DFT results

Crystal  Space group  System  Functional  Remark  Result  experiment
rhombohedral TbRbSe2  R-3m  -  r2SCAN+rVV10  4f levels left out  energy above the convex hull 0.0 meV/atom; ρ_calc 5.52 g cm⁻³  -
Co2NiAg3  P3m1  +1% biaxial strain in the (0001) plane  PBEsol+DMFT  -  largest long-lived d-shell local moment in the paramagnetic state 1.645 μB; largest unscreened (instantaneous) d-shell local moment 1.873 μB  -
monoclinic TiZrSe4  P2/m  -  r2SCAN+rVV10  -  rigidity modulus 25.1 GPa; Young's modulus E 61.2 GPa; Poisson's ratio 0.22; ρ_calc 5.28 g cm⁻³; K 30.5 GPa; universal anisotropy 2.9  -
tetragonal InY6La  P4/mmm  -  r2SCAN  -  worst-axis ρ0λ 37.2 ×10⁻¹⁶ Ω m²; spin polarisation of the current 8 %  -
tetragonal ScCaB12  P4/mmm  -  r2SCAN  -  worst-axis ρ0λ 53.1 ×10⁻¹⁶ Ω m²  -
monoclinic MoO3  Cc  -  PBEsol  without LO-TO splitting  highest optical phonon frequency at Γ 1016 cm^-1  MoO3 (Pnma): highest zone-centre phonon = 1004 cm⁻¹ (298 K, b_u Mo-O stretch, infrared)
ScIn2AlN4  R3m  +2% biaxial strain in the (0001) plane  HSE06  -  calculated band gap 2.6 eV  -
GdHg2Sn  P4/mmm  -  r2SCAN  -  maximum local magnetic moment 7.18 μB; magnetic polarization J 0.00 T; magnitude of the spin polarization at the Fermi level 0.00 %; energy change from FM to the most stable non-FM ordering -25 meV per magnetic atom  -
monoclinic InZr4N  P2/m  -  r2SCAN  -  intraband plasma frequency 2.24 eV; r.m.s. Fermi speed 2.62 ×10⁵ m/s; bulk resistivity × electron mean free path 27.5 ×10⁻¹⁶ Ω m²; plasma frequency along the direction where it is lowest 1.81 eV; maximum Drude plasma frequency 2.72 eV; figure of merit ρλ along the optimal transport axis 20.0 ×10⁻¹⁶ Ω m²  -
Cd2MnSnO6  R3  -  r2SCAN  -  ρ_calc 6.79 g cm⁻³; energy relative to competing phases 31 meV/atom; energy of cohesion 4.25 eV atom⁻¹  -
cubic PuGaF6  Fm-3m  -  r2SCAN+U  -  magnetization M 0.6 μB/atom  -
film of Nb2AlC on O-terminated diamond(111)  -  -  r2SCAN  -  interfacial energy γ -4.45 J m-2  -